SevenNet-0 (machine-learned potential) gives hexagonal Ti3C2V [P63/mmc] a minimum optical phonon frequency ω_min at the Γ point (imaginary modes negative) of 31.60 cm-1.